Calculated properties

Task: estimate the SevenNet-0 (machine-learned potential) result for IrCuS2 in P21/m, No. 11.
Answer: volume of the conventional unit cell 149.8 Å³ and number of atoms in the cell 8

Task: estimate the optB88-vdW result for Al5Sn3 in P4/mmm.
Answer: volume of the conventional unit cell (8 atoms) 179.8 Å³

Q: What does HSE06+D3 give for Sn2ZrS6 in P-31m, No. 162?
A: The volume of the conventional unit cell (9 atoms) is 213.6 Å³.

Task: estimate the PBEsol result for SnC2Si5 in Amm2, No. 38.
Answer: volume of the conventional unit cell (16 atoms) 251.8 Å³

Q: What does SevenNet-0 (machine-learned potential) give for TiSi5N8 in Pm, No. 6?
A: The volume of the conventional unit cell is 156.5 Å³ and the number of formula units Z is 1.

Q: What does PBEsol give for GaPt6Ba2As in R-3m, No. 166?
A: The volume of the conventional unit cell (hexagonal axes, Z = 3) is 642.9 Å³.

Task: estimate the PBE result for Al2Ga2P3As in Cm, No. 8.
Answer: volume of the conventional unit cell 344.4 Å³, number of formula units Z 2 and volume per atom 21.52 Å³

Q: What does rev-vdW-DF2 give for platinum in Fm-3m, No. 225?
A: The volume of the conventional unit cell (4 atoms) is 61.88 Å³.

Task: estimate the r2SCAN result for LuTiTaO6 in P21/c.
Answer: volume of the conventional unit cell 412.9 Å³ and number of formula units Z 4

Task: estimate the r2SCAN+U result for Ni3Pa(BO3)4 in C2.
Answer: volume of the conventional unit cell (40 atoms) 395.6 Å³ and volume per atom 9.890 Å³

Q: What does PBEsol give for L21 GaCu2Sc?
A: The volume of the conventional unit cell (Z = 4) is 227.2 Å³ and the volume per atom is 14.20 Å³.

Task: estimate the r2SCAN+rVV10 result for CaTb2Se4 in P2/m.
Answer: volume of the conventional unit cell (7 atoms) 196.6 Å³ and volume per atom 28.08 Å³